DFT results

Pd6ZrCa (space group P4/mmm); r2SCAN; N(EF): 0.39 per eV per atom
Cr7W (space group R-3m); r2SCAN; N(EF): 0.14 per eV per atom
NiCoMnSb (space group F-43m); r2SCAN; N(EF): 0.58 per eV per atom
Mg4ZnGa2 (space group Cmcm); r2SCAN; N(EF): 0.31 per eV per atom
RuTaSi (space group P-62m); r2SCAN; N(EF): 0.72 per eV per atom
Bi2InPt2 (space group P2_1/m); r2SCAN; N(EF): 0.36 per eV per atom
Sc4PSe3 (space group I4/mmm); r2SCAN; N(EF): 0.41 per eV per atom
CuTmGe (space group P6_3/mmc); r2SCAN; N(EF): 0.26 per eV per atom